Hg0.4375Mg0.5625S/In0.375Ga0.625P on Ge(110) by HSE06 + spin-orbit coupling (remark: this method failed a lab check: barrier for electrons) => E<sub>c</sub>(second layer) - E<sub>c</sub>(first layer) 0.659 eV
GaAsSb (18.75% Sb)/GaAsSb (50% Sb) heterojunction, strained to In<sub>0.375</sub>Ga<sub>0.625</sub>As (001) by HSE06 + spin-orbit coupling => E<sub>c</sub>(second layer) - E<sub>c</sub>(first layer) 0.239 eV, E<sub>v</sub>(first layer) - E<sub>v</sub>(second layer) -0.210 eV, calculated bandgap of the first layer 0.764 eV, calculated bandgap of the second layer 0.793 eV
AlGaN (43.75% Al)/GaN heterojunction, strained to GaN (0001) by HSE06 + spin-orbit coupling => E<sub>c</sub>(second layer) - E<sub>c</sub>(first layer) -0.494 eV, calculated bandgap of the first layer 4.003 eV, calculated bandgap of the second layer 3.223 eV
AlAs/InAlP (68.75% In) heterojunction, strained to GaAs (110) by HSE06 + spin-orbit coupling => E<sub>c</sub>(second layer) - E<sub>c</sub>(first layer) 0.055 eV, E<sub>v</sub>(first layer) - E<sub>v</sub>(second layer) -0.018 eV, calculated bandgap of the first layer 1.969 eV, calculated bandgap of the second layer 2.006 eV
Cd<sub>0.375</sub>Mg<sub>0.625</sub>S<sub>0.1875</sub>Te<sub>0.8125</sub>/CdTe heterojunction, strained to CdTe (001) by HSE06 + spin-orbit coupling => E<sub>c</sub>(second layer) - E<sub>c</sub>(first layer) -0.339 eV, E<sub>v</sub>(first layer) - E<sub>v</sub>(second layer) -0.374 eV, calculated bandgap of the first layer 1.979 eV, calculated bandgap of the second layer 1.266 eV
In<sub>0.1875</sub>Ga<sub>0.8125</sub>As<sub>0.6875</sub>Sb<sub>0.3125</sub>/In<sub>0.0625</sub>Al<sub>0.5625</sub>Ga<sub>0.375</sub>As<sub>0.4375</sub>Sb<sub>0.5625</sub> heterojunction, strained to InP (001) by HSE06 + spin-orbit coupling => E<sub>c</sub>(second layer) - E<sub>c</sub>(first layer) 0.766 eV, E<sub>v</sub>(first layer) - E<sub>v</sub>(second layer) 0.0597 eV, calculated bandgap of the first layer 0.569 eV, calculated bandgap of the second layer 1.40 eV
GaN/AlGaN (93.75% Al) heterojunction, strained to GaN (0001) by HSE06 + spin-orbit coupling => E<sub>c</sub>(second layer) - E<sub>c</sub>(first layer) 1.215 eV, calculated bandgap of the first layer 3.223 eV, calculated bandgap of the second layer 4.930 eV
InAlN (12.5% In)/AlN heterojunction, strained to Al<sub>0.375</sub>Ga<sub>0.625</sub>N (0001) by HSE06 + spin-orbit coupling => E<sub>c</sub>(second layer) - E<sub>c</sub>(first layer) 0.814 eV, calculated bandgap of the first layer 4.406 eV, calculated bandgap of the second layer 5.286 eV
InGaSb (81.25% In)/InSb heterojunction, strained to In<sub>0.8125</sub>Ga<sub>0.1875</sub>Sb (001) by HSE06 + spin-orbit coupling => E<sub>c</sub>(second layer) - E<sub>c</sub>(first layer) 0.053 eV, E<sub>v</sub>(first layer) - E<sub>v</sub>(second layer) -0.040 eV, calculated bandgap of the first layer 0.087 eV, calculated bandgap of the second layer 0.100 eV
InP/In<sub>0.8125</sub>Ga<sub>0.1875</sub>As<sub>0.5</sub>P<sub>0.5</sub> heterojunction, strained to InP (001) by HSE06 + spin-orbit coupling => E<sub>c</sub>(second layer) - E<sub>c</sub>(first layer) -0.184 eV, E<sub>v</sub>(first layer) - E<sub>v</sub>(second layer) -0.262 eV, calculated bandgap of the first layer 1.384 eV, calculated bandgap of the second layer 0.938 eV
Hg0.4375Zn0.5625Se0.875Te0.125/InP on InP(110) by HSE06 + spin-orbit coupling (remark: this method failed a lab check: barrier for electrons) => E<sub>c</sub>(second layer) - E<sub>c</sub>(first layer) 0.449 eV
In0.4375Al0.5625P/In0.25Ga0.75As0.6875P0.3125 on GaAs(110) by HSE06 + spin-orbit coupling => E<sub>c</sub>(second layer) - E<sub>c</sub>(first layer) -0.155 eV, E<sub>v</sub>(first layer) - E<sub>v</sub>(second layer) -0.719 eV, calculated bandgap of the first layer 2.196 eV, calculated bandgap of the second layer 1.323 eV
ZnCdSe (25% Zn)/CdMgSe (12.5% Cd) heterojunction, strained to InP (001) by HSE06 + spin-orbit coupling => E<sub>c</sub>(second layer) - E<sub>c</sub>(first layer) 0.901 eV, E<sub>v</sub>(first layer) - E<sub>v</sub>(second layer) 0.742 eV, calculated bandgap of the first layer 1.51 eV, calculated bandgap of the second layer 3.15 eV
β-Al<sub>0.5</sub>In<sub>0.5</sub>GaO<sub>3</sub>/β-Al<sub>0.75</sub>In<sub>0.25</sub>GaO<sub>3</sub> heterojunction, strained to β-Ga<sub>2</sub>O<sub>3</sub> (001) by a dielectric-dependent hybrid + spin-orbit coupling => E<sub>c</sub>(second layer) - E<sub>c</sub>(first layer) 0.484 eV, calculated bandgap of the first layer 4.815 eV, calculated bandgap of the second layer 5.496 eV
InAsP (6.25% P)/InAsP (37.5% P) heterojunction, strained to InAs (001) by HSE06 + spin-orbit coupling => E<sub>c</sub>(second layer) - E<sub>c</sub>(first layer) 0.140 eV, E<sub>v</sub>(first layer) - E<sub>v</sub>(second layer) 0.077 eV, calculated bandgap of the first layer 0.340 eV, calculated bandgap of the second layer 0.558 eV
InAlSb (18.75% In)/AlGaSb (68.75% Al) heterojunction, strained to GaSb (001) by HSE06 + spin-orbit coupling => E<sub>c</sub>(second layer) - E<sub>c</sub>(first layer) 0.031 eV, E<sub>v</sub>(first layer) - E<sub>v</sub>(second layer) -0.003 eV, calculated bandgap of the first layer 1.307 eV, calculated bandgap of the second layer 1.335 eV